Simulation summary

Within r²SCAN, orthorhombic PtNiSi4 (#18) is found to have a density of 6.830 g/cm³, a mean distance to the nearest neighbour of 2.353 Å, a lattice constant a of 5.573 Å, a lattice constant b of 5.817 Å, a lattice constant c of 5.492 Å and a mean distance from the Si site to its 5 nearest neighbours of 2.429 Å.
Within HSE, tetragonal MgSr2BaSb2O (#107) is found to have a formation energy of -1.43 eV per atom.
Within r²SCAN, monoclinic FeCeSb2 (#12) is found to have an energy above hull of 79 meV/atom, a cohesive energy of 4.07 eV/atom, a density of 7.37 g/cm³ and a formation energy with spin-orbit coupling of -0.639 eV/atom.
orthorhombic AuAgTe2 (#71) was studied in r²SCAN+rVV10, where its field gradient Vzz (Ag) equals 7.55 ×10²¹ V/m², its field gradient's asymmetry (Ag) equals 0.60, its field gradient Vzz (Te) equals -24.2 ×10²¹ V/m² and its field gradient's asymmetry (Te) equals 0.02.
Within r²SCAN, triclinic Pu2BaF8 (#2) is found to have a sizes of spin moments (with spin-orbit coupling, Pu) of 4.27 μB.
Within r²SCAN, monoclinic CoGeAs (#14) is found to have a shear modulus of 75.1 GPa, a Young's modulus of 189 GPa, a Poisson ratio of 0.26, a density of 7.58 g/cm³, a hydrostatic bulk modulus of 126 GPa and a universal anisotropy index of 2.2.
tetragonal Zn2CuPt2Ti2Mg (#115) was studied in r²SCAN, where its colour CIELAB (L*) equals 80, its colour CIELAB (a*) equals -3, its colour CIELAB (b*) equals 10 and its colour CIELAB (C*) equals 10.
cubic TiCaO3 was studied in HSE, where its median energy of the optical transitions equals 8.392 eV.